Calculated properties

Formula, Symmetry, System, Theory, Remark, Result
nickel(II) stannate (NiSnO₃), R-3, -2.25% uniaxial strain along [11-20], r2SCAN meta-GGA, -, "largest spin moment on one atom 1.688 μB; energy relative to the unstrained cell 3.962 meV/atom; uniaxial stress, positive in tension -4.997 GPa"
Ba₂RuInO₆, Fm-3m, -, TASK, not the ground state, largest spin moment on one atom 2.109 μB
Rb2CuCl2Br2, Cmce, -, HSE06 hybrid DFT, -, largest spin moment on one atom 0.594 μB
BaYCo₂O₅, P4/mmm, spins alternating (001) planes, HSE06 hybrid DFT, -, largest spin moment on one atom 2.336 μB